We ran r2SCAN meta-GGA on tetragonal MgRuRh₆ in P4/mmm and found that its bulk modulus is 237 GPa.
We ran HSE06+SOC on hole carriers in orthorhombic Ag₂HgGeTe₂S₂ in Fmm2 and found that its Seebeck coefficient at 600 K (doping 1e+18 per cm³) is 363 μV/K, its Seebeck coefficient at 600 K (doping 1e+19 per cm³) is 435 μV/K, its Seebeck coefficient at 600 K (doping 1e+20 per cm³) is 253 μV/K and its Seebeck coefficient at 600 K (doping 1e+21 per cm³) is 92 μV/K.